{"formula": "CuSnAsS₄", "sg": "#74", "case": "tin-119 Mössbauer spectra", "xc": "r2SCAN", "isomer shift against CaSnO3 or SnO2 (Sn) [mm/s]": 1.31, "quadrupole splitting (Sn) [mm/s]": 0.30, "field gradient Vzz (Sn) [×10²¹ V/m²]": -3.57, "field gradient's asymmetry (Sn)": 0.28}
{"formula": "MnSn₂S₄", "sg": "#65", "case": "tin-119 Mössbauer spectra", "xc": "r2SCAN", "isomer shift against CaSnO3 or SnO2 (Sn) [mm/s]": 2.77, "quadrupole splitting (Sn) [mm/s]": 0.63, "field gradient Vzz (Sn) [×10²¹ V/m²]": -7.57, "field gradient's asymmetry (Sn)": 0.08}
{"formula": "AgSn", "sg": "Cmcm", "case": "119Sn Mössbauer spectrum", "xc": "r2SCAN", "isomer shift against CaSnO3 or SnO2 (Sn) [mm/s]": 2.69, "quadrupole splitting (Sn) [mm/s]": -0.24, "field gradient Vzz (Sn) [×10²¹ V/m²]": 2.84, "field gradient's asymmetry (Sn)": 0.46}
{"formula": "Sr₅Au₄Sn", "sg": "#123", "case": "tin-119 Mössbauer spectra", "xc": "r2SCAN", "isomer shift against CaSnO3 or SnO2 (Sn) [mm/s]": 2.25, "quadrupole splitting (Sn) [mm/s]": 1.57, "field gradient Vzz (Sn) [×10²¹ V/m²]": -18.9, "field gradient's asymmetry (Sn)": 0.00}
{"formula": "ScIrSn₂", "sg": "#63", "case": "tin-119 Mössbauer spectra", "xc": "r2SCAN", "isomer shift against CaSnO3 or SnO2 (Sn) [mm/s]": 1.57, "quadrupole splitting (Sn) [mm/s]": -0.97, "field gradient Vzz (Sn) [×10²¹ V/m²]": 11.6, "field gradient's asymmetry (Sn)": 0.23}
{"formula": "TlScSn₂Br₈", "sg": "#2", "case": "tin-119 Mössbauer spectra", "xc": "r²SCAN+rVV10", "isomer shift against CaSnO3 or SnO2 (Sn) [mm/s]": 3.92, "quadrupole splitting (Sn) [mm/s]": 1.00, "field gradient Vzz (Sn) [×10²¹ V/m²]": -11.6, "field gradient's asymmetry (Sn)": 0.47}
{"formula": "Na₂CeSnBr₈", "sg": "#10", "case": "tin-119 Mössbauer spectra", "xc": "r²SCAN+rVV10", "isomer shift against CaSnO3 or SnO2 (Sn) [mm/s]": 3.27, "quadrupole splitting (Sn) [mm/s]": 0.75, "field gradient Vzz (Sn) [×10²¹ V/m²]": -8.99, "field gradient's asymmetry (Sn)": 0.19}
{"formula": "CaZnSn", "sg": "Pnma", "case": "119Sn Mössbauer spectrum", "xc": "r2SCAN", "isomer shift against CaSnO3 or SnO2 (Sn) [mm/s]": 1.78, "quadrupole splitting (Sn) [mm/s]": 0.44, "field gradient Vzz (Sn) [×10²¹ V/m²]": -4.80, "field gradient's asymmetry (Sn)": 0.82}
{"formula": "Ba₈RhAu₂Sn", "sg": "#10", "case": "tin-119 Mössbauer spectra", "xc": "r2SCAN", "isomer shift against CaSnO3 or SnO2 (Sn) [mm/s]": 2.16, "quadrupole splitting (Sn) [mm/s]": -1.18, "field gradient Vzz (Sn) [×10²¹ V/m²]": 13.1, "field gradient's asymmetry (Sn)": 0.73}
{"formula": "CsRbZnSn", "sg": "P21/m", "case": "119Sn Mössbauer spectrum", "xc": "r2SCAN", "isomer shift against CaSnO3 or SnO2 (Sn) [mm/s]": 1.99, "quadrupole splitting (Sn) [mm/s]": 0.18, "field gradient Vzz (Sn) [×10²¹ V/m²]": -1.90, "field gradient's asymmetry (Sn)": 0.88}
{"formula": "CsRbSnTeSe₂", "sg": "#12", "case": "tin-119 Mössbauer spectra", "xc": "r²SCAN+rVV10", "isomer shift against CaSnO3 or SnO2 (Sn) [mm/s]": 1.57, "quadrupole splitting (Sn) [mm/s]": 1.11, "field gradient Vzz (Sn) [×10²¹ V/m²]": -12.2, "field gradient's asymmetry (Sn)": 0.79}
{"formula": "La₆NiSn₂", "sg": "#225", "case": "tin-119 Mössbauer spectra", "xc": "r2SCAN", "isomer shift against CaSnO3 or SnO2 (Sn) [mm/s]": 1.79, "quadrupole splitting (Sn) [mm/s]": 0.00}
{"formula": "Co₂SnTa₄Se₁₂", "sg": "#12", "case": "tin-119 Mössbauer spectra", "xc": "r²SCAN+rVV10", "isomer shift against CaSnO3 or SnO2 (Sn) [mm/s]": 2.65, "quadrupole splitting (Sn) [mm/s]": 0.44, "field gradient Vzz (Sn) [×10²¹ V/m²]": -5.20, "field gradient's asymmetry (Sn)": 0.35}
{"formula": "Sr3Mg2Au3Sn", "sg": "Amm2", "case": "119Sn Mössbauer spectrum", "xc": "r2SCAN", "isomer shift against CaSnO3 or SnO2 (Sn) [mm/s]": 2.07, "quadrupole splitting (Sn) [mm/s]": 0.74, "field gradient Vzz (Sn) [×10²¹ V/m²]": -7.99, "field gradient's asymmetry (Sn)": 0.85}
{"formula": "URuSn", "sg": "#189", "case": "tin-119 Mössbauer spectra", "xc": "r2SCAN", "isomer shift against CaSnO3 or SnO2 (Sn) [mm/s]": 1.69}
{"formula": "Ca2SnN", "sg": "Cmcm", "case": "119Sn Mössbauer spectrum", "xc": "r2SCAN", "isomer shift against CaSnO3 or SnO2 (Sn) [mm/s]": 2.28, "quadrupole splitting (Sn) [mm/s]": 0.86, "field gradient Vzz (Sn) [×10²¹ V/m²]": -9.75, "field gradient's asymmetry (Sn)": 0.62}
{"formula": "SnIrO4", "sg": "Cmmm", "case": "119Sn Mössbauer spectrum", "xc": "r2SCAN", "isomer shift against CaSnO3 or SnO2 (Sn) [mm/s]": 0.18, "quadrupole splitting (Sn) [mm/s]": 0.45, "field gradient Vzz (Sn) [×10²¹ V/m²]": -5.22, "field gradient's asymmetry (Sn)": 0.55}
{"formula": "SnGeO4", "sg": "I41md", "case": "119Sn Mössbauer spectrum", "xc": "r2SCAN", "isomer shift against CaSnO3 or SnO2 (Sn) [mm/s]": 0.02, "quadrupole splitting (Sn) [mm/s]": -0.71, "field gradient Vzz (Sn) [×10²¹ V/m²]": 8.27, "field gradient's asymmetry (Sn)": 0.42}
{"formula": "Mg₄In₅Sn", "sg": "#123", "case": "tin-119 Mössbauer spectra", "xc": "r2SCAN", "isomer shift against CaSnO3 or SnO2 (Sn) [mm/s]": 2.93, "quadrupole splitting (Sn) [mm/s]": -0.23, "field gradient Vzz (Sn) [×10²¹ V/m²]": 2.73, "field gradient's asymmetry (Sn)": 0.00}
{"formula": "TiNb2Sn", "sg": "Ama2", "case": "119Sn Mössbauer spectrum", "xc": "r2SCAN", "isomer shift against CaSnO3 or SnO2 (Sn) [mm/s]": 1.43, "quadrupole splitting (Sn) [mm/s]": 0.07}
{"formula": "K2CrSnBr6", "sg": "P21/c", "case": "119Sn Mössbauer spectrum", "xc": "r²SCAN+rVV10", "isomer shift against CaSnO3 or SnO2 (Sn) [mm/s]": 4.15, "quadrupole splitting (Sn) [mm/s]": 0.50, "field gradient Vzz (Sn) [×10²¹ V/m²]": -5.78, "field gradient's asymmetry (Sn)": 0.53}
{"formula": "Mg₂Au₃Sn", "sg": "#123", "case": "tin-119 Mössbauer spectra", "xc": "r2SCAN", "isomer shift against CaSnO3 or SnO2 (Sn) [mm/s]": 2.64, "quadrupole splitting (Sn) [mm/s]": 0.73, "field gradient Vzz (Sn) [×10²¹ V/m²]": -8.82, "field gradient's asymmetry (Sn)": 0.00}
{"formula": "Ag2Zn2Sn", "sg": "P4/mbm", "case": "119Sn Mössbauer spectrum", "xc": "r2SCAN", "isomer shift against CaSnO3 or SnO2 (Sn) [mm/s]": 2.87, "quadrupole splitting (Sn) [mm/s]": 0.78, "field gradient Vzz (Sn) [×10²¹ V/m²]": -9.45, "field gradient's asymmetry (Sn)": 0.00}
{"formula": "Y3Ni2Sn2", "sg": "Immm", "case": "119Sn Mössbauer spectrum", "xc": "r2SCAN", "isomer shift against CaSnO3 or SnO2 (Sn) [mm/s]": 1.72, "quadrupole splitting (Sn) [mm/s]": -0.41, "field gradient Vzz (Sn) [×10²¹ V/m²]": 4.96, "field gradient's asymmetry (Sn)": 0.12}
{"formula": "Sr₃Sn₂N₂", "sg": "#139", "case": "tin-119 Mössbauer spectra", "xc": "r2SCAN", "isomer shift against CaSnO3 or SnO2 (Sn) [mm/s]": 2.02, "quadrupole splitting (Sn) [mm/s]": 1.53, "field gradient Vzz (Sn) [×10²¹ V/m²]": -18.5, "field gradient's asymmetry (Sn)": 0.00}
{"formula": "LaRu₂Sn₂B", "sg": "#123", "case": "tin-119 Mössbauer spectra", "xc": "r2SCAN", "isomer shift against CaSnO3 or SnO2 (Sn) [mm/s]": 1.65, "quadrupole splitting (Sn) [mm/s]": -0.68, "field gradient Vzz (Sn) [×10²¹ V/m²]": 8.16, "field gradient's asymmetry (Sn)": 0.00}
{"formula": "Ag₆SnTe₄", "sg": "#42", "case": "tin-119 Mössbauer spectra", "xc": "r²SCAN+rVV10", "isomer shift against CaSnO3 or SnO2 (Sn) [mm/s]": 3.62, "quadrupole splitting (Sn) [mm/s]": -0.29, "field gradient Vzz (Sn) [×10²¹ V/m²]": 3.36}
{"formula": "RbNa₃SnO₄", "sg": "#88", "case": "tin-119 Mössbauer spectra", "xc": "r2SCAN", "isomer shift against CaSnO3 or SnO2 (Sn) [mm/s]": 0.62, "quadrupole splitting (Sn) [mm/s]": -0.35, "field gradient Vzz (Sn) [×10²¹ V/m²]": 3.92, "field gradient's asymmetry (Sn)": 0.67}
{"formula": "Na2SnTeO6", "sg": "P21/c", "case": "119Sn Mössbauer spectrum", "xc": "r2SCAN", "isomer shift against CaSnO3 or SnO2 (Sn) [mm/s]": -0.02, "quadrupole splitting (Sn) [mm/s]": 0.14, "field gradient Vzz (Sn) [×10²¹ V/m²]": -1.43, "field gradient's asymmetry (Sn)": 0.97}
{"formula": "stannic pyrophosphate", "sg": "#2", "case": "tin-119 Mössbauer spectra", "xc": "r2SCAN", "isomer shift against CaSnO3 or SnO2 (Sn) [mm/s]": -0.33, "quadrupole splitting (Sn) [mm/s]": 0.15, "field gradient Vzz (Sn) [×10²¹ V/m²]": -1.76, "field gradient's asymmetry (Sn)": 0.34}
{"formula": "K3SnF7", "sg": "Cm", "case": "119Sn Mössbauer spectrum", "xc": "r2SCAN", "isomer shift against CaSnO3 or SnO2 (Sn) [mm/s]": -0.32, "quadrupole splitting (Sn) [mm/s]": -0.23, "field gradient Vzz (Sn) [×10²¹ V/m²]": 2.56, "field gradient's asymmetry (Sn)": 0.74}
{"formula": "Mg₄Pt₁₅Sn", "sg": "#123", "case": "tin-119 Mössbauer spectra", "xc": "r2SCAN", "isomer shift against CaSnO3 or SnO2 (Sn) [mm/s]": 1.51, "quadrupole splitting (Sn) [mm/s]": -0.19, "field gradient Vzz (Sn) [×10²¹ V/m²]": 2.31, "field gradient's asymmetry (Sn)": 0.00}